Calculated properties

crystal	symmetry	system	method	remark	energy of N2's fragments side by side in r2SCAN [eV]
rhombohedral CePaC2	R-3m	(10-14) surface	r²SCAN	on (10−14), next to C, Ce and Pa	-2.34